Calculated properties

When N_S in SrS₂C₂N₂ (C2/c, monoclinic) is calculated with r2SCAN with HSE06 band edges, the E_ZPL (electron capture, initial charge 0) is 3.31 eV, the structural relaxation energy after a defect of charge 0 captures an electron is 1.05 eV, the avg. phonon energy (e⁻ capture at q = 0) is 32 meV, the classical barrier for electron capture by multiphonon emission at a center of charge 0 is 1.22 eV, the vertical emission energy for radiative electron capture by the 0 state is 2.26 eV and the PL band width W(300 K) for electron capture by the 0 state is 0.58 eV.

When Sb_S in SbPS₄ (P1̄, triclinic) (2i site at (0.2, 0.87, 0.75)) is calculated with r2SCAN+rVV10 with HSE06 band edges, the E_ZPL (electron capture, initial charge 0) is 1.49 eV, the structural relaxation energy after a defect of charge 0 captures an electron is 0.60 eV, the avg. phonon energy (e⁻ capture at q = 0) is 23 meV, the Huang–Rhys factor (lower bound) for electron capture in the 0 charge state is 25.6, the classical barrier for electron capture by multiphonon emission at a center of charge 0 is 0.33 eV and the vertical emission energy for radiative electron capture by the 0 state is 0.89 eV.

When Hᵢ in Rb₂OHBr (P2₁/m, monoclinic) is calculated with r2SCAN+rVV10 with HSE06 band edges, the ZPL position for hole capture by a center of charge 0 is 3.49 eV, the Franck–Condon shift for hole capture at charge 0 is 3.09 eV, the avg. phonon energy (h⁺ capture at q = 0) is 157 meV and the classical hole capture barrier (q = 0) is 0.01 eV.

We ran r2SCAN with HSE06 band edges on V_Ge in ordered Ge₀.₅Si₀.₅S₂ (I4̄, tetragonal) (remark: further charges may be stable) and found that its ZPL position for hole capture by a center of charge -2 is 2.49 eV, its Franck–Condon shift for hole capture at charge -2 is 0.51 eV, its avg. phonon energy (h⁺ capture at q = -2) is 37 meV, its classical hole capture barrier (q = -2) is 1.93 eV, its emission peak energy for radiative hole capture in charge state -2 is 1.98 eV and its free-to-bound emission linewidth at 300 K (hole capture in charge state -2) is 0.41 eV.

When N_O in paratellurite (TeO₂) is calculated with r2SCAN with HSE06 band edges, the E_ZPL (electron capture, initial charge 0) is 2.92 eV, the structural relaxation energy after a defect of charge 0 captures an electron is 0.91 eV, the avg. phonon energy (e⁻ capture at q = 0) is 49 meV, the Huang–Rhys factor (lower bound) for electron capture in the 0 charge state is 18.8, the classical barrier for electron capture by multiphonon emission at a center of charge 0 is 1.10 eV and the vertical emission energy for radiative electron capture by the 0 state is 2.01 eV.

When Se_Zn in ordered Mg₀.₅Zn₀.₅Se (R3m, rhombohedral) is calculated with r2SCAN+rVV10 with HSE06 band edges, the ZPL position for hole capture by a center of charge -1 is 1.90 eV, the Franck–Condon shift for hole capture at charge -1 is 0.81 eV, the avg. phonon energy (h⁺ capture at q = -1) is 14 meV, the lower-bound estimate of the Huang–Rhys parameter S for hole trapping in charge state -1 is 57.2, the classical hole capture barrier (q = -1) is 0.36 eV and the emission peak energy for radiative hole capture in charge state -1 is 1.09 eV.

When Eu_Ba in tetragonal TiBaO₃ is calculated with r2SCAN with HSE06 band edges (remark: By its imaginary polar vibration the perfect crystal would distort at 0 K, and these numbers are for the undistorted form), the ZPL position for hole capture by a center of charge 0 is 2.10 eV, the Franck–Condon shift for hole capture at charge 0 is 0.51 eV and the emission peak energy for radiative hole capture in charge state 0 is 1.60 eV.

We ran r2SCAN+rVV10 with HSE06 band edges on Mo_V in AgVO₃·H₂O (Pnma, orthorhombic) and found that its ZPL position for hole capture by a center of charge 0 is 2.28 eV, its Franck–Condon shift for hole capture at charge 0 is 0.48 eV, its avg. phonon energy (h⁺ capture at q = 0) is 117 meV, its emission peak energy for radiative hole capture in charge state 0 is 1.80 eV and its free-to-bound emission linewidth at 300 K (hole capture in charge state 0) is 0.57 eV.

We ran HSE06 on V on Al's site in kyanite (Al2SiO5) (P-1) (site 2i at 0.45 0.7 0.7) and found that its ZPL position for hole capture by a center of charge -1 is 4.90 eV, its Franck–Condon shift for hole capture at charge -1 is 1.10 eV, its avg. phonon energy (h⁺ capture at q = -1) is 97 meV, its lower-bound estimate of the Huang–Rhys parameter S for hole trapping in charge state -1 is 11.3, its classical hole capture barrier (q = -1) is 3.28 eV and its emission peak energy for radiative hole capture in charge state -1 is 3.80 eV.

When V_N in Hf₂ON₂ (I4/mmm, tetragonal) is calculated with r2SCAN with HSE06 band edges (remark: further charges may be stable), the E_ZPL (electron capture, initial charge +2) is 1.88 eV, the structural relaxation energy after a defect of charge +2 captures an electron is 0.49 eV, the avg. phonon energy (e⁻ capture at q = +2) is 58 meV, the Huang–Rhys factor (lower bound) for electron capture in the +2 charge state is 8.4 and the vertical emission energy for radiative electron capture by the +2 state is 1.39 eV.

When Hᵢ in BeZn₄S₅ (I4̄m2, tetragonal) is calculated with r2SCAN with HSE06 band edges, the E_ZPL (electron capture, initial charge 0) is 1.99 eV, the structural relaxation energy after a defect of charge 0 captures an electron is 0.92 eV, the avg. phonon energy (e⁻ capture at q = 0) is 25 meV, the Huang–Rhys factor (lower bound) for electron capture in the 0 charge state is 36.4, the classical barrier for electron capture by multiphonon emission at a center of charge 0 is 0.31 eV and the vertical emission energy for radiative electron capture by the 0 state is 1.07 eV.

We ran r2SCAN with HSE06 band edges on interstitial As in Ca3Al2As4 (C2/c) and found that its E_ZPL (electron capture, initial charge 0) is 1.30 eV, its structural relaxation energy after a defect of charge 0 captures an electron is 0.36 eV, its avg. phonon energy (e⁻ capture at q = 0) is 27 meV, its Huang–Rhys factor (lower bound) for electron capture in the 0 charge state is 13.3, its classical barrier for electron capture by multiphonon emission at a center of charge 0 is 0.62 eV and its vertical emission energy for radiative electron capture by the 0 state is 0.94 eV.

When Co on In's site in ZnInGaO4 (R3m) is calculated with HSE06 (remark: further charges may be stable), the E_ZPL (electron capture, initial charge +1) is 2.35 eV, the structural relaxation energy after a defect of charge +1 captures an electron is 0.58 eV, the avg. phonon energy (e⁻ capture at q = +1) is 65 meV, the Huang–Rhys factor (lower bound) for electron capture in the +1 charge state is 9.0, the classical barrier for electron capture by multiphonon emission at a center of charge +1 is 1.34 eV and the vertical emission energy for radiative electron capture by the +1 state is 1.77 eV.

When Cr on La's site in hexagonal La2O3 (P-3m1) is calculated with HSE06, the ZPL position for hole capture by a center of charge 0 is 2.82 eV, the Franck–Condon shift for hole capture at charge 0 is 1.59 eV, the avg. phonon energy (h⁺ capture at q = 0) is 66 meV, the lower-bound estimate of the Huang–Rhys parameter S for hole trapping in charge state 0 is 24.3, the classical hole capture barrier (q = 0) is 0.24 eV and the emission peak energy for radiative hole capture in charge state 0 is 1.23 eV.

When V_Ca in WCa₃O₆ (R3̄, rhombohedral) is calculated with r2SCAN with HSE06 band edges, the E_ZPL (electron capture, initial charge -1) is 2.94 eV, the structural relaxation energy after a defect of charge -1 captures an electron is 1.45 eV, the avg. phonon energy (e⁻ capture at q = -1) is 55 meV, the Huang–Rhys factor (lower bound) for electron capture in the -1 charge state is 26.5, the classical barrier for electron capture by multiphonon emission at a center of charge -1 is 0.38 eV and the vertical emission energy for radiative electron capture by the -1 state is 1.49 eV.

When V_Mg in MgCaSi₂O₆ diopside is calculated with r2SCAN with HSE06 band edges (remark: further charges may be stable), the E_ZPL (electron capture, initial charge -1) is 4.52 eV, the structural relaxation energy after a defect of charge -1 captures an electron is 1.36 eV, the avg. phonon energy (e⁻ capture at q = -1) is 85 meV, the Huang–Rhys factor (lower bound) for electron capture in the -1 charge state is 16.0, the classical barrier for electron capture by multiphonon emission at a center of charge -1 is 1.83 eV and the vertical emission energy for radiative electron capture by the -1 state is 3.16 eV.

We ran r2SCAN with HSE06 band edges on Al_Ge in SrGeTeO₆ (P312, trigonal) (remark: further charges may be stable) and found that its E_ZPL (electron capture, initial charge 0) is 3.23 eV, its structural relaxation energy after a defect of charge 0 captures an electron is 1.67 eV, its avg. phonon energy (e⁻ capture at q = 0) is 67 meV, its Huang–Rhys factor (lower bound) for electron capture in the 0 charge state is 24.9, its classical barrier for electron capture by multiphonon emission at a center of charge 0 is 0.37 eV and its vertical emission energy for radiative electron capture by the 0 state is 1.57 eV.

We ran r2SCAN with HSE06 band edges on Mn_Si in BaSiP₂O₈ (C2/m, monoclinic) and found that its E_ZPL (electron capture, initial charge 0) is 4.12 eV.

We ran r2SCAN with HSE06 band edges on V_Cd in Cd₅OS₄ (I4̄m2, tetragonal) (crystallographic site 4e, x/a = 0, y/b = 0, z/c = 0.22) (remark: further charges may be stable) and found that its E_ZPL (electron capture, initial charge +3) is 0.88 eV.

We ran r2SCAN with HSE06 band edges on V_As in ZnGeAsP (Cc, monoclinic) (remark: further charges may be stable) and found that its E_ZPL (electron capture, initial charge 0) is 1.01 eV, its structural relaxation energy after a defect of charge 0 captures an electron is 0.21 eV, its avg. phonon energy (e⁻ capture at q = 0) is 24 meV, its Huang–Rhys factor (lower bound) for electron capture in the 0 charge state is 8.7, its classical barrier for electron capture by multiphonon emission at a center of charge 0 is 0.76 eV and its vertical emission energy for radiative electron capture by the 0 state is 0.80 eV.

When Cr_Mg in chalcopyrite MgGeAs₂ is calculated with r2SCAN with HSE06 band edges, the ZPL position for hole capture by a center of charge -1 is 1.16 eV, the Franck–Condon shift for hole capture at charge -1 is 0.09 eV, the emission peak energy for radiative hole capture in charge state -1 is 1.06 eV and the free-to-bound emission linewidth at 300 K (hole capture in charge state -1) is 0.16 eV.

When V_Ti in TiCuPSe₅ (P1̄, triclinic) (2i site at (0.23, 0.5, 0.5)) is calculated with r2SCAN+rVV10 with HSE06 band edges (remark: further charges may be stable), the E_ZPL (electron capture, initial charge -1) is 0.54 eV, the structural relaxation energy after a defect of charge -1 captures an electron is 0.16 eV, the avg. phonon energy (e⁻ capture at q = -1) is 32 meV, the Huang–Rhys factor (lower bound) for electron capture in the -1 charge state is 5.1, the classical barrier for electron capture by multiphonon emission at a center of charge -1 is 0.22 eV and the vertical emission energy for radiative electron capture by the -1 state is 0.38 eV.

We ran r2SCAN with HSE06 band edges on Br_S in RuPS (P2₁/c, monoclinic) and found that its ZPL position for hole capture by a center of charge 0 is 0.84 eV, its Franck–Condon shift for hole capture at charge 0 is 0.20 eV, its avg. phonon energy (h⁺ capture at q = 0) is 34 meV, its lower-bound estimate of the Huang–Rhys parameter S for hole trapping in charge state 0 is 5.8, its classical hole capture barrier (q = 0) is 0.50 eV and its emission peak energy for radiative hole capture in charge state 0 is 0.63 eV.

When Sr on Ag's site in K3Ag3As2 (R-3m) is calculated with r2SCAN+rVV10 with HSE06 band edges, the ZPL position for hole capture by a center of charge 0 is 1.43 eV, the Franck–Condon shift for hole capture at charge 0 is 0.10 eV, the emission peak energy for radiative hole capture in charge state 0 is 1.33 eV and the free-to-bound emission linewidth at 300 K (hole capture in charge state 0) is 0.17 eV.

When a Mn substitutional on Y in scheelite-type yttrium orthovanadate is calculated with r2SCAN with HSE06 band edges, the E_ZPL (electron capture, initial charge 0) is 2.52 eV, the structural relaxation energy after a defect of charge 0 captures an electron is 1.14 eV, the avg. phonon energy (e⁻ capture at q = 0) is 55 meV, the Huang–Rhys factor (lower bound) for electron capture in the 0 charge state is 20.9, the classical barrier for electron capture by multiphonon emission at a center of charge 0 is 0.41 eV and the vertical emission energy for radiative electron capture by the 0 state is 1.38 eV.

We ran r2SCAN with HSE06 band edges on Ba_Rb in RbMoO₆I (Pna2₁, orthorhombic) (remark: further charges may be stable) and found that its ZPL position for hole capture by a center of charge 0 is 2.89 eV, its Franck–Condon shift for hole capture at charge 0 is 0.78 eV, its avg. phonon energy (h⁺ capture at q = 0) is 74 meV, its lower-bound estimate of the Huang–Rhys parameter S for hole trapping in charge state 0 is 10.6, its classical hole capture barrier (q = 0) is 1.44 eV and its emission peak energy for radiative hole capture in charge state 0 is 2.12 eV.

When N_C in B₄C (Cm, monoclinic) (Wyckoff position 2a (0.57, 0, 0.92)) is calculated with r2SCAN with HSE06 band edges, the ZPL position for hole capture by a center of charge -1 is 2.33 eV, the avg. phonon energy (h⁺ capture at q = -1) is 83 meV, the emission peak energy for radiative hole capture in charge state -1 is 1.78 eV and the free-to-bound emission linewidth at 300 K (hole capture in charge state -1) is 0.52 eV.

We ran r2SCAN+rVV10 with HSE06 band edges on Cd on Ge's site in stannite Ag2CdGeSe4 (I-42m) and found that its E_ZPL (electron capture, initial charge 0) is 0.47 eV, its structural relaxation energy after a defect of charge 0 captures an electron is 0.07 eV, its vertical emission energy for radiative electron capture by the 0 state is 0.40 eV and its PL band width W(300 K) for electron capture by the 0 state is 0.14 eV.

When F on O's site in MgSe2O5 (Pbcn) (site 8d at 0.19 0.21 0.16) is calculated with r2SCAN with HSE06 band edges, the E_ZPL (electron capture, initial charge +1) is 2.25 eV and the classical barrier for electron capture by multiphonon emission at a center of charge +1 is 0.11 eV.

When N_O in LiZn(CO₃)(OH) (Pmn2₁, orthorhombic) (Wyckoff position 2a (0, 0.15, 0.2)) is calculated with r2SCAN with HSE06 band edges (remark: further charges may be stable), the E_ZPL (electron capture, initial charge 0) is 3.01 eV, the structural relaxation energy after a defect of charge 0 captures an electron is 1.16 eV, the avg. phonon energy (e⁻ capture at q = 0) is 107 meV, the Huang–Rhys factor (lower bound) for electron capture in the 0 charge state is 10.9, the classical barrier for electron capture by multiphonon emission at a center of charge 0 is 0.74 eV and the vertical emission energy for radiative electron capture by the 0 state is 1.85 eV.

We ran r2SCAN with HSE06 band edges on Sb on Sn's site in Cu2MgSnSe4 (I-4) and found that its ZPL position for hole capture by a center of charge 0 is 0.61 eV, its Franck–Condon shift for hole capture at charge 0 is 0.10 eV, its avg. phonon energy (h⁺ capture at q = 0) is 21 meV, its lower-bound estimate of the Huang–Rhys parameter S for hole trapping in charge state 0 is 4.8, its classical hole capture barrier (q = 0) is 0.64 eV and its emission peak energy for radiative hole capture in charge state 0 is 0.51 eV.

When interstitial Ge in Ge(SO3)2 (P21/c) is calculated with r2SCAN with HSE06 band edges (remark: further charges may be stable), the ZPL position for hole capture by a center of charge 0 is 2.75 eV, the Franck–Condon shift for hole capture at charge 0 is 1.35 eV, the avg. phonon energy (h⁺ capture at q = 0) is 55 meV, the lower-bound estimate of the Huang–Rhys parameter S for hole trapping in charge state 0 is 24.5, the classical hole capture barrier (q = 0) is 0.36 eV and the emission peak energy for radiative hole capture in charge state 0 is 1.40 eV.